Computed values

CdZnSeTe (Cc) by PET-OMAD-S (machine-learned potential) -> unit cell volume 445.9 Å³, number of atoms in the cell 16
CsHgTe (Immm) by r2SCAN+rVV10 -> conventional cell volume 479.2 Å³, number of formula units Z 4, volume per atom 39.93 Å³
Nb2NiPt (P2/m) by CHGNet 0.3.0 (machine-learned potential) (remark: doubtful: this method may have relaxed the cell to another structure than the given one) -> unit cell volume (Z = 2) 127.0 Å³
CsCoO2 (Fd-3m) by r2SCAN+rVV10 -> cell volume 599.3 Å³, number of formula units Z 8
Na3TlAt4 (Cmmm) by r2SCAN+rVV10 -> unit-cell volume 610.2 Å³, number of formula units Z 2
Pb2CGe (P3m1) by r2SCAN+D3(BJ) -> unit cell volume 98.78 Å³, number of formula units Z 1
zircon-type ErCrO4 by r2SCAN+U -> conventional cell volume (24 atoms) 307.4 Å³
Mg2TiGeSe6 (R3) by PBE -> conventional cell volume (hexagonal axes) 693.2 Å³, number of formula units Z 3
EuOBr (R-3m) by SevenNet-l3i5 (machine-learned potential) -> unit cell volume (hexagonal axes) 446.9 Å³, number of atoms in the cell 18
Cu2ZnCl4 (I-42m) by r2SCAN -> unit cell volume 302.9 Å³, number of formula units Z 2, volume per atom 21.64 Å³
Ba2BiSbS6 (Fm-3m) by PET-OMat-S (machine-learned potential) -> unit cell volume (Z = 4) 1110 Å³, volume per atom 27.75 Å³
ScFePd4Ga2 (P4/mmm) by r2SCAN -> conventional cell volume 120.0 Å³, number of atoms in the cell 8, volume per atom 15.00 Å³
La3Ru4P4 (Immm) by r2SCAN -> unit cell volume (Z = 2) 409.0 Å³, volume per atom 18.59 Å³
MnCoSn4 (I422) by r2SCAN -> cell volume 233.3 Å³, number of formula units Z 2
Li6TlSi (P4/mmm) by r2SCAN -> unit-cell volume (8 atoms) 130.9 Å³
Mg4CuAg3Sb4 (P-43m) by PBEsol -> volume of the conventional unit cell 261.8 Å³, number of formula units Z 1
(NH4)2S4 (I-42d) by r2SCAN+rVV10 -> unit cell volume (Z = 8) 1485 Å³
SrPdP (P-6m2) by r2SCAN -> unit cell volume (3 atoms) 66.20 Å³
ZrN (P63/mmc) by r2SCAN -> unit cell volume 48.24 Å³, number of formula units Z 2
BaAgCuZn (R3m) by AM05 -> cell volume V (hexagonal axes) 278.0 Å³, number of formula units Z 3
CuZnO2 (R3m) by PBE -> conventional cell volume (hexagonal axes) 143.9 Å³, number of formula units Z 3
HfZrSe2H4 (Pm) by WC -> cell volume V 94.86 Å³, number of atoms in the cell 8
Cd2Zn4S5Se (R3m) by r2SCAN+D3(BJ) -> conventional cell volume (hexagonal axes, 36 atoms) 777.6 Å³
CaAu4Ag2 (I4/mmm) by HSE06 -> unit cell volume (14 atoms) 278.2 Å³